{"formula": "GaCa3As3", "sg": "Pnma, no. 62", "xc": "r²SCAN", "conventional cell volume [Å³]": 687.4, "number of formula units Z": 4, "volume per atom [Å³]": 24.55}
{"formula": "NbScB2", "sg": "Pmn21, no. 31", "xc": "MACE-MPA-0 (machine-learned potential)", "unit cell volume [Å³]": 96.54, "number of atoms in the cell": 8}
{"formula": "InPtMgSc", "sg": "F-43m, no. 216", "xc": "r²SCAN", "unit cell volume (16 atoms) [Å³]": 300.0}
{"formula": "KAg2Se2O6", "sg": "P-1, no. 2", "xc": "r²SCAN", "conventional cell volume [Å³]": 175.3, "number of atoms in the cell": 11}
{"formula": "Zr3SSe3Te2", "sg": "P3m1, no. 156", "xc": "rev-vdW-DF2", "volume of the conventional unit cell [Å³]": 236.4, "number of atoms in the cell": 9}
{"formula": "CrB-type zirconium monosilicide", "xc": "r²SCAN", "unit-cell volume [Å³]": 140.9, "number of formula units Z": 4}
{"formula": "AlIrZrMg", "sg": "F-43m, no. 216", "xc": "PET-MAD-S 1.6 (machine-learned potential)", "cell volume (Z = 4) [Å³]": 268.4, "volume per atom [Å³]": 16.77}
{"formula": "Li6Si2O7", "sg": "P-421m", "xc": "r²SCAN", "unit-cell volume (30 atoms) [Å³]": 285.9}
{"formula": "RuPbBaGe2", "sg": "I4mm, no. 107", "xc": "GGA-PBEsol", "unit cell volume (10 atoms) [Å³]": 232.3}
{"formula": "Ti2YCaO6", "sg": "Pc, no. 7", "xc": "r2SCAN+U", "volume of the conventional unit cell (Z = 2) [Å³]": 228.2, "volume per atom [Å³]": 11.41}
{"formula": "AlAu4La2Ge3", "sg": "P-4m2, no. 115", "xc": "r²SCAN", "cell volume [Å³]": 208.7, "number of formula units Z": 1}
{"formula": "Y6SbAs2Te3", "sg": "C2/m, no. 12", "xc": "r2SCAN+rVV10", "conventional cell volume [Å³]": 662.2, "number of atoms in the cell": 24}